Computed values

Pt$_{4}$Ag intermetallic (#166) by PET-OMat-S (machine-learned potential) => volume of the conventional unit cell (hexagonal axes, Z = 3) 238.5 Å³
CrRhAs (P-62m) by DFT-r2SCAN => unit-cell volume 134.5 Å³, number of atoms in the cell 9, volume per atom 14.94 Å³
InGaSe3 (P61) by r²SCAN+rVV10 => unit cell volume 796.2 Å³, number of formula units Z 6
NbVRu$_{2}$ intermetallic (#123) by r²SCAN+rVV10 => volume of the conventional unit cell 57.87 Å³, number of atoms in the cell 4
cerium yttrium iridium boride (CeYIr$_{6}$B$_{4}$) (#191) by MACE-MPA-0 (machine-learned potential) => unit cell volume (Z = 1) 163.1 Å³
Ni$_{3}$Co$_{2}$ intermetallic (#15) by MACE-MPA-0 (machine-learned potential) => volume of the unit cell 218.6 Å³, number of formula units Z 4
CoNi2Al3 (P-3m1) by DFT-r2SCAN => unit cell volume 69.62 Å³, number of formula units Z 1, volume per atom 11.60 Å³
AcH(CN$_{2}$) (#11) by DFT-r2SCAN => unit cell volume (Z = 2) 144.6 Å³, volume per atom 14.46 Å³
CdMg$_{3}$Se$_{2}$Te$_{2}$ (#6) by DFT-PBEsol => cell volume V 240.3 Å³, number of formula units Z 1
ordered ZnSe$_{0.75}$Te$_{0.25}$ (#25) by DFT (LDA) => unit-cell volume (8 atoms) 185.0 Å³
Sc2RuIn (P4/mmm) by r²SCAN+SOC => unit cell volume 77.45 Å³, number of atoms in the cell 4
In2Ga2BAlAs6 (Cm) by optB88-vdW => cell volume (Z = 2) 573.8 Å³